## CaSc2HfO6 in P4/mmm
DFT-PBEsol results
conventional cell volume: 122.0 Å³
number of formula units Z: 1

## Ag₂ZnGeTe₄ in No. 121
PET-OMat-S (machine-learned potential) results
volume of the unit cell (16 atoms): 505.6 Å³

## HfMn2O6 in P-31m
DFT-HSE06 results
remark: not the ground state
volume of the conventional unit cell (Z = 1): 91.67 Å³

## ZrRhIn in No. 38
DFT-r2SCAN results
unit cell volume (6 atoms): 112.3 Å³
volume per atom: 18.72 Å³

## SnSiTe₃ in No. 162
r2SCAN+rVV10 results
volume of the conventional unit cell (Z = 2): 314.8 Å³

## L12 Nb₃Si
PET-MAD-S 1.6 (machine-learned potential) results
volume of the conventional unit cell (Z = 1): 67.29 Å³
volume per atom: 16.82 Å³

## AgCuCdSiSe4 in I-4
r2SCAN+rVV10 results
volume of the unit cell: 377.4 Å³
number of atoms in the cell: 16

## GaNbO₄ in No. 12
r2SCAN+D4 results
unit-cell volume: 296.9 Å³
number of atoms in the cell: 24

## SrNb₂O₆ in No. 12
DFT-HSE06 results
unit cell volume (Z = 2): 264.3 Å³

## SnS₂ in No. 60
PET-OMAD-S (machine-learned potential) results
conventional cell volume: 265.1 Å³
number of formula units Z: 4

## ordered SrCuGe₀.₅Si₀.₅ in No. 99
DFT-PBEsol results
cell volume V: 128.5 Å³
number of atoms in the cell: 6

## InAl2N2As in P3m1
DFT-PBEsol results
volume of the conventional unit cell: 94.69 Å³
number of atoms in the cell: 6

## rocksalt CaS in No. 225
OFR2 results
volume of the unit cell: 179.3 Å³
number of atoms in the cell: 8

## Ba2PTaO6 in P4/mmm
DFT-r2SCAN results
volume of the conventional unit cell: 136.4 Å³
number of atoms in the cell: 10

## ordered Zn₀.₂₅Cd₀.₇₅S₀.₅Te₀.₅ in No. 8
DFT-r2SCAN results
volume of the conventional unit cell (16 atoms): 450.9 Å³
volume per atom: 28.18 Å³

## Ti₃AlC in No. 221
DFT-PBEsol results
unit cell volume (Z = 1): 70.99 Å³
volume per atom: 14.20 Å³